Computed values

AgZr2 (I4/mmm) by DFT-r2SCAN => conventional cell volume 127.8 Å³, number of atoms in the cell 6, volume per atom 21.30 Å³
CdS2 (Pbca) by r²SCAN+rVV10 => conventional cell volume (Z = 8) 508.8 Å³
Cs3SbO4 (Imm2) by MACE-MPA-0+D3(BJ) (machine-learned potential) => conventional cell volume 426.8 Å³, number of formula units Z 2
lanthanum lutetium oxide (C2/m) by MACE-MPA-0+D3(BJ) (machine-learned potential) => conventional cell volume (20 atoms) 289.0 Å³, volume per atom 14.45 Å³
CeIr5 (P6/mmm) by DFT-r2SCAN => conventional cell volume (6 atoms) 104.0 Å³, volume per atom 17.33 Å³
YDy (P-6m2) by DFT (LDA) => conventional cell volume (2 atoms) 57.64 Å³, volume per atom 28.82 Å³
Sn5SSe4 (I4/mmm) by PET-MAD-S 1.6 (machine-learned potential) => conventional cell volume 537.8 Å³, number of formula units Z 2
ZnCd2Mg2Te5 (Imm2) by DFT-PBEsol => conventional cell volume 651.8 Å³, number of atoms in the cell 20, volume per atom 32.59 Å³
cubic rubidium lead iodide (Pm-3m) by DFT-PBE => conventional cell volume 260.3 Å³, number of formula units Z 1
CuWTi2 (P4/mmm) by DFT-r2SCAN => conventional cell volume (4 atoms) 60.72 Å³
GaAuLa (P63/mmc) by DFT-r2SCAN => conventional cell volume (6 atoms) 142.7 Å³
W2TaHf2N5 (P3m1) by DFT-r2SCAN => conventional cell volume (10 atoms) 109.3 Å³
Sn2STe (P4/mmm) by r²SCAN+rVV10 => conventional cell volume 113.2 Å³, number of atoms in the cell 4, volume per atom 28.29 Å³
Sc5AsTe5 (C2/m) by r²SCAN+rVV10 => conventional cell volume (22 atoms) 574.2 Å³
pyrite-type platinum diantimonide by rVV10 => conventional cell volume (Z = 4) 292.6 Å³
PbZnCu2S4 (I-4) by DFT-PBEsol => conventional cell volume 323.8 Å³, number of atoms in the cell 16